Task: estimate the r²SCAN+rVV10 result for Ti₂MnSe₆ in C2/m.
Answer: avg. distance from Se to its 3 NNs 2.529 Å